DFT results

[PET-OMAD-S (machine-learned potential)] V2Re7 (P-3m1), -2.4% biaxial strain in the (0001) plane: E_strained − E_unstrained = 26.80 meV/atom, mean in-plane stress (negative in compression) = -12.80 GPa
[GGA-PBEsol] HfCoZn (Cmcm), +1.5% [100] uniaxial strain, lateral dimensions fixed (remark: without LO-TO splitting): ω_max(Γ) = 262 1/cm
[r²SCAN] Nb4V2Si3C3 (C2/c): average volume of niobium atoms by Bader partitioning = 12.8 Å^3, average volume of vanadium atoms by Bader partitioning = 8.9 Å^3, average volume of silicon atoms by Bader partitioning = 17.8 Å^3, average volume of carbon atoms by Bader partitioning = 11.1 Å^3
[r2SCAN and r2SCAN+rVV10] Ba₂P₇I (P2₁/m): highest polar LO phonon frequency = 472 1/cm
[r2SCAN with HSE06 band edges] Bi₃SbO₇ (P-1), vacant O site (Vac_O), 2i site, fractional coordinates 0.47, 0.38, 0.18, growth regime where this defect forms most readily (remark: further charges may be stable): E_f(q = +2, EF = E_VBM) = -2.96 eV, E_f(q = +1, EF = E_VBM) = -0.70 eV, E_f(q = 0, EF = E_VBM) = 1.26 eV
[r²SCAN] La₃Zn₃Ga₂ (Cmcm): resistivity–mean free path product along the worst axis = 29.5 ×10⁻¹⁶ Ω m²
[r2SCAN+rVV10] RbNa₂InBr₆ (R3): density of states effective mass for electrons = 0.72 m_e, effective density of states in the conduction band at 300 K = 1.5e+19 per cm³, spacing of the two lowest CBs = 2.57 eV, mh* = 11 m_e, m*_DOS,h = 18 m_e, NV (300 K) = 1.9e+21 per cm³
[r²SCAN] BiAlCrO₆ (P4₂nm): hull distance = 158 meV/atom, energy of cohesion = 4.88 eV atom⁻¹, theoretical density = 6.71 g/cm^3, formation enthalpy with spin-orbit coupling = -1.892 eV atom⁻¹
[HSEsol] orthorhombic Cu₂GeSe₃: density of states within about 0.4 eV of the Fermi energy = 0.043 states/eV per atom
[r²SCAN] In₂Ga₂BAs₅ (R3m): E_f = -0.16 eV atom⁻¹
[revTPSS] V₄MoC₄ (I4/m) (remark: doubtful: it includes the strain energy of another functional's geometry): E_f = -0.55 eV atom⁻¹
[r²SCAN] Y4RuAg3 (P4/mmm): real relative permittivity (n² − k²) at 633 nm = -2.6, optical dielectric constant (imaginary part, 633 nm) = 12
[r2SCAN with HSE06 band edges] KBi₄F₁₃ (I-4), H interstitial defect (Hᵢ), at the chemical potential limit most favorable to the defect: defect formation enthalpy with the Fermi energy at midgap = 0.59 eV
[r²SCAN] melt-quenched amorphous O₆₀La₄₀, Rh replacing La (Rh_La), mean across sites (remark: the same calculation in HSE06 failed its lab check; a learned potential made the glass): (+/0) defect level above the top of the valence band = 1.02 eV, acceptor ionization energy (0/-) = 1.67 eV, (-/2-) defect level above the top of the valence band = 2.26 eV
[r²SCAN] ZrTaNb4 (C2/m): color coordinate L* = 77, a* value = 3, CIE 1976 b* coordinate = 0.00, C* value in CIELAB color space = 3
[r²SCAN] ZrSn₂ (Fddd): plasma frequency = 4.7 eV, square root of the mean-square Fermi velocity = 0.77 ×10⁶ m/s, Allen–Dynes logarithmically averaged phonon energy = 14 meV, coupling-weighted RMS phonon energy = 16 meV, EPC constant λ × second moment of the phonon energy ⟨ω²⟩ = 74 meV², phonon energy at which the cumulative electron-phonon coupling λ(ω) reaches half its total = 14 meV
[r2SCAN+rVV10] Cu₂ZnGaSi₂P₃S₃ (P3₁): shear modulus μ = 50 GPa, elastic modulus (E) = 127 GPa
[r2SCAN+rVV10] Rb₃Pr₃ZrS₈ (R-3m): distance between the nearest zirconium and sulfur atoms = 2.62 Å, distance between the nearest praseodymium and sulfur atoms = 2.84 Å, distance between the nearest rubidium and sulfur atoms = 3.31 Å
[r²SCAN] Li₂PtH₂ (Immm): distance between the nearest platinum and hydrogen atoms = 1.65 Å, distance between the nearest lithium and hydrogen atoms = 1.99 Å
[r²SCAN] CoPt₂Sn₄ (R-3m): d ln M/d ln V = 1.78, bulk modulus = 106 GPa
[r2SCAN+rVV10] BaNb₂Co₂As₄ (Imma): atomic volume = 20.5 Å^3/atom
[HSE06 + spin-orbit coupling] NbCoSn (F-43m), conduction electrons: S at carrier concentration 1e+18 cm⁻³ and T = 600 K = -679 μV/K, S at carrier concentration 1e+19 cm⁻³ and T = 600 K = -481 μV/K, S at carrier concentration 1e+20 cm⁻³ and T = 600 K = -287 μV/K, S at carrier concentration 1e+21 cm⁻³ and T = 600 K = -120 μV/K
[r²SCAN] Zr₆MoIn (R-3): ωp = 2.54 eV, rms electron group velocity at EF = 2.39 ×10⁵ m/s, ρλ = 19.6 ×10⁻¹⁶ Ω m², lowest plasma frequency ωp = 2.30 eV, maximum Drude plasma frequency = 2.66 eV, resistivity × MFP along the best axis = 18.7 ×10⁻¹⁶ Ω m²
[r²SCAN] CsSiB3O7 (Pna21): density of states effective mass for electrons = 0.53 m_e, effective density of states in the conduction band at 300 K = 9.7e+18 per cm³, spacing of the two lowest CBs = 1.25 eV, mh* = 6.2 m_e, m*_DOS,h = 4.9 m_e, NV (300 K) = 2.7e+20 per cm³
[r²SCAN] Pd4S (P-421c), Pd 3d core level, reference: palladium, in space group 225: core-level binding energy referenced to the Fermi level = 335.58 eV, core-electron binding energy shift (ΔCEBE) = 0.50 eV, initial-state contribution to the core-level shift = 0.01 eV, BE shift due to core-hole screening = 0.49 eV
[r²SCAN] Li2AgHgF8 (P-1): separation of the two highest valence bands in the VBM spin channel = 0.41 eV
[HSE] V₆B₃C (C2/m) (remark: doubtful: it includes the strain energy of another functional's geometry): E_f = -0.63 eV atom⁻¹
[r²SCAN] Sc3MgO (Pmmm) (remark: metallic, and in good metals electrons carry most of the heat): Wiedemann–Franz electronic thermal conductivity at 300 K = 24 W/(m·K), Pugh's ductility index (B/G) = 1.57, vl = 6.78 km s⁻¹, transverse speed of sound = 3.98 km s⁻¹, mean sound speed = 4.41 km s⁻¹, ΘD = 495 K, theoretical minimum κL = 1.2 W/(m·K)
[r²SCAN] Cm₃O (P6₃22): shear modulus μ = 32 GPa, elastic modulus (E) = 83 GPa
[r²SCAN] TiV₂C₂ (R-3m): mean imaginary dielectric constant ε₂ due to interband transitions at wavelengths of 800 to 2500 nm = 41
[r²SCAN] Pt₃Au (Pm-3m): shear modulus μ = 57 GPa, elastic modulus (E) = 158 GPa
[r2SCAN+rVV10] RbPtP (P-6m2): reflectivity at 450 nm = 56 %, reflectivity at 550 nm = 60 %, reflectivity at 633 nm = 58 %, reflectivity at 650 nm = 57 %